First-principles data

r2SCAN with HSE06 band edges gives the O self-interstitial in polonium(IV) oxide (PoO₂) [Fm3̄m] (at the allowed chemical potentials that minimize its formation energy) (remark: further charges may be stable) an energy of formation for net charge 0 with the electron chemical potential at the VBM of 2.47 eV, an energy of formation for net charge -1 with the electron chemical potential at the VBM of 3.55 eV and an energy of formation for net charge -2 with the electron chemical potential at the VBM of 3.89 eV. r2SCAN+rVV10 with HSE06 band edges gives the Se self-interstitial in Ge₈Se₇S [P1̄] (at the allowed chemical potentials that minimize its formation energy) (remark: further charges may be stable) an energy of formation for net charge -2 with the electron chemical potential at the VBM of 3.75 eV. r2SCAN with HSE06 band edges predicts that the S self-interstitial in NdEr₃S₆ [P2₁/m] (at the allowed chemical potentials that minimize its formation energy) (remark: further charges may be stable) has an energy of formation for net charge 0 with the electron chemical potential at the VBM of 1.16 eV, an energy of formation for net charge -1 with the electron chemical potential at the VBM of 3.60 eV and an energy of formation for net charge -2 with the electron chemical potential at the VBM of 5.40 eV. r2SCAN with HSE06 band edges gives a Nd substitutional on Sr in SrZr₄(AsO₄)₆ [R3̄] (at the allowed chemical potentials that minimize its formation energy) an energy of formation for net charge +1 with the electron chemical potential at the VBM of -2.06 eV, an energy of formation for net charge 0 with the electron chemical potential at the VBM of 2.55 eV and an energy of formation for net charge -1 with the electron chemical potential at the VBM of 5.89 eV. r2SCAN with HSE06 band edges predicts that a F substitutional on O in low clinoenstatite magnesium metasilicate (Wyck. 4e, frac. coords 0.39 0.22 0.51, defect's lowest-energy growth limit) has an energy of formation for net charge +1 with the electron chemical potential at the VBM of -1.83 eV, an energy of formation for net charge 0 with the electron chemical potential at the VBM of 3.49 eV and an energy of formation for net charge -1 with the electron chemical potential at the VBM of 7.56 eV. r2SCAN with HSE06 band edges predicts that O vacancy in Ba2MgB6O12 [R-3] (site 18f at 0.05 0.22 0.41, in the growth that favours it most) has an energy of formation for net charge +2 with the electron chemical potential at the VBM of -4.50 eV, an energy of formation for net charge 0 with the electron chemical potential at the VBM of 1.60 eV, an energy of formation for net charge -1 with the electron chemical potential at the VBM of 7.41 eV and an energy of formation for net charge -2 with the electron chemical potential at the VBM of 13.87 eV. r2SCAN with HSE06 band edges gives a Mg substitutional on Ga in Cu₂GaAlSe₄ [I4̄2m] (at the allowed chemical potentials that minimize its formation energy) (remark: further charges may be stable) an energy of formation for net charge -1 with the electron chemical potential at the VBM of 0.68 eV. r2SCAN with HSE06 band edges predicts that a S substitutional on O in Sr₄O(SeO₃)Se₂ [Pm] (1b site (0.67, 0.5, 0.33), under growth conditions most favorable to the defect) (remark: further charges may be stable) has an energy of formation for net charge +2 with the electron chemical potential at the VBM of 2.24 eV, an energy of formation for net charge +1 with the electron chemical potential at the VBM of 2.50 eV and an energy of formation for net charge 0 with the electron chemical potential at the VBM of 3.34 eV. r2SCAN+rVV10 with HSE06 band edges predicts that a vacancy on the O sublattice in matlockite-type bismuth(III) oxychloride (at the allowed chemical potentials that minimize its formation energy) (remark: further charges may be stable) has an energy of formation for net charge +2 with the electron chemical potential at the VBM of -3.43 eV, an energy of formation for net charge +1 with the electron chemical potential at the VBM of -0.90 eV, an energy of formation for net charge 0 with the electron chemical potential at the VBM of 1.44 eV, an energy of formation for net charge -1 with the electron chemical potential at the VBM of 5.17 eV, an energy of formation for net charge -2 with the electron chemical potential at the VBM of 8.93 eV and an energy of formation for net charge -3 with the electron chemical potential at the VBM of 12.72 eV. r2SCAN with HSE06 band edges predicts that Cu at an interstitial site in hexagonal diamond elemental silicon (at the allowed chemical potentials that minimize its formation energy) has an energy of formation for net charge +1 with the electron chemical potential at the VBM of 1.23 eV, an energy of formation for net charge 0 with the electron chemical potential at the VBM of 2.05 eV and an energy of formation for net charge -1 with the electron chemical potential at the VBM of 3.22 eV. r2SCAN with HSE06 band edges predicts that a F substitutional on O in Bi₃Ga₅O₁₂ [Ia3̄d] (at the allowed chemical potentials that minimize its formation energy) (remark: further charges may be stable) has an energy of formation for net charge +1 with the electron chemical potential at the VBM of -1.35 eV and an energy of formation for net charge -1 with the electron chemical potential at the VBM of 5.92 eV. r2SCAN with HSE06 band edges predicts that a N substitutional on P in HgP₂ [Pna2₁] (Wyckoff site 4a, (x, y, z) = (0.01, 0.73, 0.15), atomic chemical potentials minimizing the defect formation energy) (remark: further charges may be stable) has an energy of formation for net charge +2 with the electron chemical potential at the VBM of 2.36 eV, an energy of formation for net charge +1 with the electron chemical potential at the VBM of 2.03 eV and an energy of formation for net charge 0 with the electron chemical potential at the VBM of 1.87 eV.